Q: What does r2SCAN, with independent particles give for TaInO3 (space group Fd-3m)?
A: The Im(ñ) of the film at 248 nm is 1.28 and the 248 nm refractive index (RI) of the film is 2.57.

Q: What does HSE06+SOC give for electrons in YSF (space group P63/mmc)?
A: The Seebeck coefficient at 300 K and a carrier concentration of 1e+18 cm⁻³ is -559 μV/K, the Seebeck coefficient at 300 K and a carrier concentration of 1e+19 cm⁻³ is -362 μV/K, the Seebeck coefficient at 300 K and a carrier concentration of 1e+20 cm⁻³ is -175 μV/K and the Seebeck coefficient at 300 K and a carrier concentration of 1e+21 cm⁻³ is -53 μV/K.

Task: estimate the r2SCAN+rVV10 result for amorphous Al94Mg6 oxynitride with 50% N (remark: a learned potential made the glass).
Answer: isochoric specific heat capacity from harmonic phonons at 500 K 1.01 J g⁻¹ K⁻¹ and isochoric specific heat capacity from harmonic phonons at 600 K 1.07 J g⁻¹ K⁻¹

Q: What does r²SCAN give for Ga41V8 (space group R-3)?
A: The V 3d partial density of states at the Fermi level per eV per V atom is 0.58, the Ga 4s partial density of states at the Fermi level per eV per Ga atom is 0.033 and the Ga 4p partial density of states at the Fermi level per eV per Ga atom is 0.16.